First-principles data

DFT-r2SCAN predicts that BaGeN₂ (Cmce, no. 64) (for T = 600 K) has a cubic forces at classical thermal displacements percent of harmonic of 22, a four phonon percent of heat carrying phonons scattering of 18 and a tunnelling percent of conductivity of 20.
DFT-r2SCAN predicts that PPdTi (P6̄2m, no. 189) has a mean Bader charge (Ti) of 1.47 e, a mean Bader charge (Pd) of -0.49 e and a mean Bader charge (P) of -0.98 e.
DFT-r2SCAN predicts that the (100) surface of BaTaO3 (Pm-3m) has a work function of 1.91 eV.
r²SCAN, from the Fermi surface predicts that F₅O₇Ta₄ (C2/m, no. 12) has a mean plasma frequency of 2.63 eV.
DFT-r2SCAN predicts that InMgNi (Pnma, no. 62) has an interband ε2 (0.5 eV) of 68, an interband ε2 (0.75 eV) of 44, an interband ε2 (1 eV) of 32, an interband ε2 (1.25 eV) of 25, an interband ε2 (1.5 eV) of 24 and an interband ε2 (2 eV) of 13.
DFT-HSE06 predicts that SrNdScGeO6 (Pc) (remark: 4f levels left out) has a calculated band gap of 6.13 eV.
SevenNet-l3i5 (machine-learned potential) predicts that Hf3PtCu2 (P4/mmm) has a formation energy of -0.44 eV/atom.
r²SCAN+rVV10 predicts that I₅Rb₃Tl₂ (C2/m, no. 12) has an energy above hull of 13 meV/atom, a cohesive energy of 2.75 eV/atom, a density of 4.70 g/cm³ and a formation energy with spin-orbit coupling of -1.260 eV/atom.
DFT-r2SCAN gives AgC₂O₆Sr (C2/c, no. 15) an energy above hull of 69 meV/atom, a cohesive energy of 5.32 eV/atom and a density of 3.86 g/cm³.
DFT-PBEsol predicts that the (110) Fe₃MnNi surface (I4mm, no. 107) (5.9 Å thick film) (remark: doubtful) has a surface energy of 2.56 J/m2.
DFT-r2SCAN predicts that Ge₃RhY (P2/m, no. 10) has a resistivity times mean free path along worst axis of 27.9 ×10⁻¹⁶ Ω m².
r²SCAN shifted to the HSE06 gap + SOC gives Rb2Ba2UO6 (C2/m) an onset of direct absorption at 1 per μm of 4.35 eV, a calculated onset above band gap of 0.53 eV, an onset of direct absorption at 10 per μm of 5.31 eV, a direct absorption at 589 nm of 0.00 per μm and an efficiency of an ideal solar cell 0.5 μm thick by direct absorption of 0.0 %.